Computed values

PBEsol predicts that Mn₄Fe₃Pd (space group Fmmm, #69) (remark: another spin order may be lower) has a net magnetic moment of 12.72 μB per formula unit.

HSE06 predicts that CrTi₅ZrN₇ (space group R3m, #160) (remark: another spin order may be lower) has a magnetic moment per formula unit of 2.1 μB.

r2SCAN+rVV10 predicts that Tl2SnTe5 (space group I4/mcm) has a net magnetic moment of 0.00 μB per formula unit.

PBEsol predicts that DyCuOTe (space group P4/nmm, #129) (remark: other calculations of this phase find no net moment) has a total spin moment of 4.88 μB per formula unit.

r2SCANh gives Ag₃Al₂Te₄I (space group I4̄m2, #119) a magnetic moment of 0.00 μB per formula unit.

revPBE predicts that D022 TaPd3 (space group I4/mmm) has a total magnetic moment per formula unit of 0.00 μB.

r2SCAN gives SrB4O6F2 (space group P-1) a net moment of 0.00 μB per formula unit.

r2SCAN gives YMnWO6 (space group Pna21) (remark: the magnetic order is undecided) a magnetic moment per formula unit of 4.00 μB.

r2SCAN+rVV10 predicts that BaAg₂SiS₄ (space group I4̄2m, #121) has a net magnetic moment of 0.00 μB/formula unit.

r2SCAN gives Zn₂AuGaO₄ (space group P3̄m1, #164) a total spin moment of 0.00 μB per formula unit.

rev-vdW-DF2 predicts that mullite-type Bi₂Fe₄O₉ (remark: in its own antiferromagnetic order) has a magnetic moment of 0.00 μB per formula unit.

r2SCAN predicts that YRh₂In (space group Fm3̄m, #225) has a net moment of 0.00 μB per formula unit.